DFT results

formula & space group & method & result \\
\hline
aluminium & No. 206 & DFT (r2SCAN) & conventional cell volume 378.0 Å³; number of atoms in the cell 16; volume per atom 23.63 Å³ \\
K4Pb2Bi3Sb & Cm & DFT (r2SCAN) & conventional cell volume 869.5 Å³; number of atoms in the cell 20 \\
FrMgVF$_6$ & No. 74 & r2SCAN+U & conventional cell volume 562.0 Å³; number of formula units Z 4 \\
N$_2$S$_3$O & No. 9 & rVV10 & conventional cell volume (Z = 4) 439.3 Å³; volume per atom 18.30 Å³ \\